Q: What does PBEsol give for CrB-type NbB (Cmcm)?
A: The cell volume is 89.76 Å³ and the number of formula units Z is 4.

Task: estimate the r2SCAN+U result for trigonal LaMnAlO4 (No. 143).
Answer: cell volume 694.9 Å³ and number of formula units Z 9

Q: What does PET-OMat-S (machine-learned potential) give for rhombohedral Pb3Hg2S4Se (No. 160)?
A: The volume of the unit cell (hexagonal axes, 30 atoms) is 762.7 Å³.

Q: What does r2SCAN give for orthorhombic Hg2NiWO6 (No. 44)?
A: The unit-cell volume (Z = 4) is 524.0 Å³.

Q: What does PBEsol give for tetragonal Hf8Zn (No. 139)?
A: The conventional cell volume is 370.6 Å³ and the number of atoms in the cell is 18.

Q: What does r2SCAN give for monoclinic Mg16Hf7TaO32 (No. 12)?
A: The cell volume V (112 atoms) is 1425 Å³.

Task: estimate the r2SCAN+SOC result for AuAgSn (Imm2).
Answer: conventional cell volume 129.6 Å³ and number of formula units Z 2

Task: estimate the r2SCAN result for LiCo6P4 (P-6m2).
Answer: unit cell volume 120.7 Å³, number of formula units Z 1 and volume per atom 10.97 Å³

Q: What does PBE give for cubic AgCuAl (No. 216)?
A: The cell volume is 209.0 Å³ and the number of atoms in the cell is 12.

Task: estimate the HSEsol result for tetragonal caesium tetraiodoaluminate (No. 88).
Answer: cell volume V 1145 Å³ and number of atoms in the cell 24

Task: estimate the PET-MAD-S 1.6 (machine-learned potential) result for Al4Sb3As (R3m).
Answer: volume of the unit cell (hexagonal axes) 668.3 Å³, number of formula units Z 3 and volume per atom 27.85 Å³

Q: What does rev-vdW-DF2 give for SbH4I (P4/nmm)?
A: The cell volume V is 206.6 Å³, the number of atoms in the cell is 12 and the volume per atom is 17.22 Å³.

Q: What does PBE give for Fe4Pd (I4/mmm)?
A: The volume of the unit cell is 126.8 Å³ and the number of formula units Z is 2.

Q: What does PBE give for monoclinic Li2InGaO4 (No. 10)?
A: The unit cell volume is 82.90 Å³ and the number of formula units Z is 1.

Task: estimate the MACE-MPA-0+D3(BJ) (machine-learned potential) result for hexagonal ZrSSe (No. 186).
Answer: unit-cell volume 142.9 Å³, number of formula units Z 2 and volume per atom 23.81 Å³

Q: What does PBEsol give for InAl2P2As (P3m1)?
A: The cell volume V (6 atoms) is 137.1 Å³ and the volume per atom is 22.85 Å³.